DFT results

## orthorhombic Bi2O2S (Pnnm)
r2SCAN + SOC results
remark: The undoped crystal's own electrons and holes change the coefficient by 10 μV/K or more up to 10¹⁸ per cm³ at 900 K, and the second set's often at heavier doping and lower temperature too. Those values hang on the gap, and on giving electrons and holes the same relaxation time. r2SCAN usually makes a gap too narrow. HSE06 gives these bands a gap of 1.25 eV
electrical conductivity per relaxation time σ/τ of the undoped material at 600 K: 0.0010 ×10¹⁸ per Ω m s
electrical conductivity per relaxation time σ/τ of the undoped material at 900 K: 0.040 ×10¹⁸ per Ω m s

## monoclinic gold tin arsenide (AuSnAs) (C2)
HSE06 + SOC results
σ/τ (no doping, third principal direction, T = 300 K): 0.039 ×10¹⁸ per Ω m s
σ/τ (no doping, third principal direction, T = 600 K): 0.43 ×10¹⁸ per Ω m s
σ/τ (no doping, third principal direction, T = 900 K): 1.4 ×10¹⁸ per Ω m s

## tetragonal ZrCuSiAs (P4/nmm)
HSE06 + SOC results
electrical conductivity per relaxation time σ/τ of the undoped material at 300 K: 250 ×10¹⁸ per Ω m s
electrical conductivity per relaxation time σ/τ of the undoped material at 600 K: 250 ×10¹⁸ per Ω m s
electrical conductivity per relaxation time σ/τ of the undoped material at 900 K: 240 ×10¹⁸ per Ω m s

## tetragonal terbium silver selenide (TbAgSe2) (I4_1md)
r2SCAN + SOC results
remark: The undoped crystal's own electrons and holes change the coefficient by 10 μV/K or more up to 10¹⁸ per cm³ at 900 K, and the second set's often at heavier doping and lower temperature too. Those values hang on the gap, and on giving electrons and holes the same relaxation time. r2SCAN usually makes a gap too narrow. In the DFT code and without spin-orbit coupling, HSE06 gives these bands a gap of 1.43 eV
electrical conductivity per relaxation time σ/τ of the undoped material at 600 K: 0.00049 ×10¹⁸ per Ω m s
electrical conductivity per relaxation time σ/τ of the undoped material at 900 K: 0.019 ×10¹⁸ per Ω m s

## orthorhombic barium zinc zirconium sulfide (Ba2ZnZrS5) (Cmc2_1)
HSE06 + SOC results
electrical conductivity per relaxation time σ/τ of the undoped material at 900 K: 0.00013 ×10¹⁸ per Ω m s

## orthorhombic calcium iridium boride (CaIr2B2) (Fddd)
HSE06 + SOC results
electrical conductivity per relaxation time σ/τ of the undoped material at 300 K: 110 ×10¹⁸ per Ω m s
electrical conductivity per relaxation time σ/τ of the undoped material at 600 K: 110 ×10¹⁸ per Ω m s
electrical conductivity per relaxation time σ/τ of the undoped material at 900 K: 110 ×10¹⁸ per Ω m s

## Zr3AlC2 MAX phase
r2SCAN + SOC results
remark: The undoped crystal's own electrons and holes change the coefficient by 10 μV/K or more up to 10²¹ per cm³ at 300 K, up to 10²¹ at 600 K and up to 10²¹ at 900 K, and the second set's often at heavier doping and lower temperature too. Those values hang on the overlap, and on giving electrons and holes the same relaxation time. r2SCAN can close a real gap. HSE06 gives these bands no gap
electrical conductivity per relaxation time σ/τ of the undoped material at 300 K: 240 ×10¹⁸ per Ω m s
electrical conductivity per relaxation time σ/τ of the undoped material at 600 K: 240 ×10¹⁸ per Ω m s
electrical conductivity per relaxation time σ/τ of the undoped material at 900 K: 240 ×10¹⁸ per Ω m s

## monoclinic ordered SnTe0.2S0.8 (C2/m)
HSE06 + SOC results
σ/τ (no doping, third principal direction, T = 600 K): 3.5 ×10¹⁸ per Ω m s
σ/τ (no doping, third principal direction, T = 900 K): 6.8 ×10¹⁸ per Ω m s